Simulation summary

When MoAl3 in P4/mmm is calculated with EAM (force field), the volume of the unit cell is 67.14 Å³ and the number of formula units Z is 1.
When Ir2NiPt2 in R-3m is calculated with optPBE-vdW, the volume of the unit cell (hexagonal axes) is 218.5 Å³ and the number of formula units Z is 3.
When SrCd(SeO3)2 in P2_1/c is calculated with r²SCAN, the volume of the unit cell (40 atoms) is 657.2 Å³.
When Ba2CuUO6 in I4/m is calculated with r²SCAN, the volume of the unit cell (20 atoms) is 297.4 Å³.
We ran r²SCAN on In8P3As4Sb in Pm and found that its volume of the unit cell is 451.4 Å³ and its number of formula units Z is 1.
When RuCu6Ni2 in Immm is calculated with r²SCAN, the volume of the unit cell (18 atoms) is 208.6 Å³.
When SrIr2Al in R-3m is calculated with r²SCAN, the volume of the unit cell (hexagonal axes, Z = 9) is 661.7 Å³.
We ran MACE-MPA-0 (machine-learned potential) on ordered Hf0.5Zr0.5Sn0.5Si0.5Se4 in Pmmm and found that its volume of the unit cell (12 atoms) is 309.4 Å³ and its volume per atom is 25.79 Å³.
When Hf2GeAs3 in P-4m2 is calculated with r²SCAN, the volume of the unit cell (Z = 1) is 111.7 Å³ and the volume per atom is 18.62 Å³.
When colquiriite-type LiCaVF6 in P-31c is calculated with MACE-MPA-0 (machine-learned potential), the volume of the unit cell is 237.4 Å³ and the number of atoms in the cell is 18.
We ran PBE on Na2CrCl4 in Pbam and found that its volume of the unit cell is 327.6 Å³ and its number of formula units Z is 2.
When Mg2ZnO3 in C2/m is calculated with PBEsol, the volume of the unit cell is 227.4 Å³ and the number of formula units Z is 4.
We ran PBE on Ga2AsN in R3m and found that its volume of the unit cell (hexagonal axes) is 209.2 Å³ and its number of atoms in the cell is 12.
We ran r²SCAN on NdSmGa2O6 in P2_1/m and found that its volume of the unit cell is 229.2 Å³ and its number of formula units Z is 2.
When half-Heusler ScPtSb in F-43m is calculated with PET-OMat-S (machine-learned potential), the volume of the unit cell is 260.9 Å³ and the number of atoms in the cell is 12.
We ran r²SCAN on barium gallate in Cccm and found that its volume of the unit cell is 448.8 Å³ and its number of formula units Z is 4.